Computed values

Zn4SeS3F4 (space group P1); DFT (PBEsol); cell volume 242.0 Å³; number of atoms in the cell 12; volume per atom 20.17 Å³
α-Sn (space group Fd$\bar{3}$m); DFT (PBE); unit cell volume (8 atoms) 295.7 Å³
Ge3SSe5 (space group P31m); rev-vdW-DF2; unit-cell volume 202.2 Å³; number of formula units Z 1
monoclinic RhNiCo$_{4}$ (space group P2$_{1}$/m); r2SCAN meta-GGA; conventional cell volume 135.5 Å³; number of atoms in the cell 12
orthorhombic SrCaSi (space group Pnma); PET-OMat-S+D3(BJ) (machine-learned potential); cell volume V 347.2 Å³; number of atoms in the cell 12
Ta3MoW2C3 (space group P3m1); DFT (PBEsol); cell volume V (9 atoms) 116.3 Å³; volume per atom 12.92 Å³
hexagonal ZrCa$_{3}$CAs$_{2}$ (space group P$\bar{6}$m2); MACE-MPA-0 (machine-learned potential); unit cell volume 178.8 Å³; number of atoms in the cell 7
orthorhombic Zr$_{2}$SnBaO$_{6}$ (space group Pmm2); SevenNet-l3i5 (machine-learned potential); conventional cell volume (Z = 1) 153.5 Å³
epsilon1-Cu3Ge (space group Pmmn); r2SCAN meta-GGA; unit cell volume 98.96 Å³; number of formula units Z 2
monoclinic HgI$_{2}$ (space group C2/m); r2SCAN+D4; unit cell volume 248.6 Å³; number of atoms in the cell 6
karrooite (MgTi2O5) (space group Cmcm); DFT (PBE); cell volume V (Z = 4) 372.8 Å³
tetragonal FeOF (space group I4$_{1}$/a); r2SCAN+U; cell volume V (Z = 16) 534.2 Å³; volume per atom 11.13 Å³
trigonal Pd$_{2}$RuTiSi$_{5}$ (space group P3m1); DFT (PBEsol); volume of the conventional unit cell (Z = 1) 141.4 Å³
CaMg2Bi2 (space group P-3m1); DFT (PBEsol); cell volume 147.4 Å³; number of formula units Z 1
hexagonal Sn$_{6}$Nb$_{6}$Tb (space group P6/mmm); r2SCAN meta-GGA; cell volume V 278.1 Å³; number of formula units Z 1
In6PNAs2Sb2 (space group Cm); r2SCAN meta-GGA; conventional cell volume 657.5 Å³; number of atoms in the cell 24
orthorhombic NiRh$_{4}$ (space group Immm); DFT (PBEsol); conventional cell volume (Z = 2) 129.5 Å³
monoclinic MoNbGe$_{4}$ (space group C2/m); HSE03; unit-cell volume (Z = 2) 186.0 Å³; volume per atom 15.50 Å³
Si; MEAM (force field); cell volume 159.9 Å³; number of atoms in the cell 8
hexagonal In$_{2}$Pt$_{4}$YCa (space group P$\bar{6}$m2); HSE12s; unit cell volume 162.8 Å³; number of formula units Z 1
monoclinic Al$_{9}$Ni$_{3}$Y$_{2}$ (space group C2/c); r2SCAN meta-GGA; unit cell volume 880.3 Å³; number of formula units Z 4
tetragonal CuRhZrSi$_{2}$ (space group I$\bar{4}$m2); r2SCAN meta-GGA; conventional cell volume (10 atoms) 147.2 Å³; volume per atom 14.72 Å³
orthorhombic Ga$_{3}$CoBa$_{2}$ (space group Fmmm); DFT (PBE); unit-cell volume 1328 Å³; number of atoms in the cell 48; volume per atom 27.67 Å³
monoclinic C$_{6}$H$_{14}$Mo$_{2}$N$_{2}$O$_{8}$S$_{4}$Zn (space group P2$_{1}$); r2SCAN+rVV10; cell volume V 824.4 Å³; number of formula units Z 2